tetragonal Ni3Cu (I4/mmm, #139) by r²SCAN → real part of the relative permittivity at 633 nm -13, dielectric loss factor ε″ at 633 nm wavelength 18